Computed values

Task: estimate the DFT (r2SCAN) result for cubic ScNi$_4$Pt in F$\bar{4}$3m, no. 216 (remark: metallic, and in good metals electrons carry most of the heat).
Answer: ratio of bulk to shear moduli (K/G) 2.05, compressional wave velocity 5.53 km/s, shear wave velocity 3.00 km/s, Debye velocity 3.35 km/s, Debye temperature T$_D$ 429 K and minimum lattice thermal conductivity 1.2 W/m-K